DFT results

1. Zr3Cu4Sn6 in I4/mmm: DFT (r2SCAN) mean interband ε2 from 800 to 2500 nm 40